First-principles data

Crystal & Space group & Method & B$_0$ [GPa] \\
\hline
Sn8Te7Se & R3m & r2SCAN+rVV10 & 37 \\
Cu$_3$ScO$_6$ & Cmmm & r2SCAN+U & 191 \\
Ti$_3$V$_3$MoCo & R-3 & PBEsol & 175 \\
AgCuS6 & C2/m & r2SCAN+rVV10 & 25 \\
Y$_4$InN$_3$ & P6$_3$/mmc & r²SCAN & 118 \\
Sr3CaNi2W2O12 & P1 & r2SCAN+U & 155 \\
Hf$_3$ZrO & Pm-3m & LDA & 155 \\
SrMg$_2$P$_2$ & P-3m1 & r²SCAN & 58 \\